r2SCAN+U predicts that O2V(A) (space group P4/ncc) has a V c-axis RMS displacement at 298 K of 0.059 angstrom, a root mean square atomic displacement (V, ⊥ c, 298 K) of 0.065 angstrom, an O c-axis RMS displacement at 298 K of 0.082 angstrom and a root mean square atomic displacement (O, ⊥ c, 298 K) of 0.083 angstrom. DFT (r2SCAN) predicts that S2Sc3Te2 (space group C2/m) has an RMS atomic displacement (S, a axis, 298 K) of 0.082 angstrom, a b-axis RMS displacement of S at 298 K of 0.083 angstrom and a S c-axis RMS displacement at 298 K of 0.092 angstrom. r2SCAN+U predicts that CoMg5O6 (space group C2/m) has an RMS atomic displacement (O, a axis, 298 K) of 0.064 angstrom, a b-axis RMS displacement of O at 298 K of 0.064 angstrom and an O c-axis RMS displacement at 298 K of 0.064 angstrom. DFT (r2SCAN) predicts that F30SSr7Y6 (space group R-3) has a Sr c-axis RMS displacement at 298 K of 0.131 angstrom, a root mean square atomic displacement (Sr, ⊥ c, 298 K) of 0.090 angstrom, an Y c-axis RMS displacement at 298 K of 0.071 angstrom, a root mean square atomic displacement (Y, ⊥ c, 298 K) of 0.069 angstrom, a S c-axis RMS displacement at 298 K of 0.093 angstrom and a root mean square atomic displacement (S, ⊥ c, 298 K) of 0.085 angstrom. DFT (r2SCAN) predicts that HNa2O5PZn (space group P21/c) has an RMS atomic displacement (H, a axis, 298 K) of 0.170 angstrom, a b-axis RMS displacement of H at 298 K of 0.140 angstrom, a H c-axis RMS displacement at 298 K of 0.149 angstrom, an RMS atomic displacement (P, a axis, 298 K) of 0.088 angstrom, a b-axis RMS displacement of P at 298 K of 0.086 angstrom and a P c-axis RMS displacement at 298 K of 0.092 angstrom. r2SCAN+U gives Ca2O6WZr (space group P21/c) an RMS atomic displacement (Ca, a axis, 298 K) of 0.084 angstrom, a b-axis RMS displacement of Ca at 298 K of 0.079 angstrom, a Ca c-axis RMS displacement at 298 K of 0.090 angstrom, an RMS atomic displacement (Zr, a axis, 298 K) of 0.060 angstrom, a b-axis RMS displacement of Zr at 298 K of 0.056 angstrom and a Zr c-axis RMS displacement at 298 K of 0.060 angstrom. DFT (r2SCAN) gives AlCaF6Li (space group P-31c) a Li c-axis RMS displacement at 298 K of 0.135 angstrom, a root mean square atomic displacement (Li, ⊥ c, 298 K) of 0.108 angstrom, a Ca c-axis RMS displacement at 298 K of 0.078 angstrom, a root mean square atomic displacement (Ca, ⊥ c, 298 K) of 0.091 angstrom, an Al c-axis RMS displacement at 298 K of 0.084 angstrom and a root mean square atomic displacement (Al, ⊥ c, 298 K) of 0.078 angstrom. DFT (r2SCAN) gives AsLiO4Rb2 (space group Cmc21) an RMS atomic displacement (Rb, a axis, 298 K) of 0.135 angstrom, a b-axis RMS displacement of Rb at 298 K of 0.147 angstrom, a Rb c-axis RMS displacement at 298 K of 0.133 angstrom, an RMS atomic displacement (Li, a axis, 298 K) of 0.126 angstrom, a b-axis RMS displacement of Li at 298 K of 0.136 angstrom and a Li c-axis RMS displacement at 298 K of 0.126 angstrom. DFT (r2SCAN) gives CaMg3O4 (space group Cmmm) an RMS atomic displacement (O, a axis, 298 K) of 0.069 angstrom, a b-axis RMS displacement of O at 298 K of 0.070 angstrom and an O c-axis RMS displacement at 298 K of 0.069 angstrom. DFT (r2SCAN) predicts that Zn2Ge2As3P (space group C2) has an RMS atomic displacement (As, a axis, 298 K) of 0.088 angstrom, a b-axis RMS displacement of As at 298 K of 0.088 angstrom, an As c-axis RMS displacement at 298 K of 0.087 angstrom, an RMS atomic displacement (P, a axis, 298 K) of 0.085 angstrom, a b-axis RMS displacement of P at 298 K of 0.088 angstrom and a P c-axis RMS displacement at 298 K of 0.087 angstrom. r2SCAN+rVV10 predicts that RbMgScCl6 (space group P-31c) has a Cl c-axis RMS displacement at 298 K of 0.222 angstrom and a root mean square atomic displacement (Cl, ⊥ c, 298 K) of 0.181 angstrom. r2SCAN+U gives B6Ba7CrO18 (space group P-1) an RMS atomic displacement (B, a axis, 298 K) of 0.090 angstrom, a b-axis RMS displacement of B at 298 K of 0.090 angstrom, a B c-axis RMS displacement at 298 K of 0.090 angstrom, an RMS atomic displacement (O, a axis, 298 K) of 0.108 angstrom, a b-axis RMS displacement of O at 298 K of 0.108 angstrom and an O c-axis RMS displacement at 298 K of 0.107 angstrom.